| Compound | Symmetry | Theory | Result |
|---|---|---|---|
| V6PtGe | Pm-3, #200 | r²SCAN | nearest neighbours (V–V) 2.38 Å; nearest neighbours (V–Ge) 2.67 Å; nearest neighbours (V–Pt) 2.67 Å |
| RuTa3Se8 | Imm2, #44 | r²SCAN+rVV10 | nearest neighbours (Ru–Se) 2.51 Å; nearest neighbours (Ta–Se) 2.56 Å |
| CsBa2Zn2F9 | R3m, #160 | r²SCAN | nearest neighbours (Zn–F) 1.96 Å; nearest neighbours (Ba–F) 2.74 Å; nearest neighbours (Cs–F) 2.93 Å |
| BaZnBi3 | Pmn21, #31 | r²SCAN+rVV10 | nearest neighbours (Zn–Bi) 2.74 Å; nearest neighbours (Ba–Bi) 3.40 Å |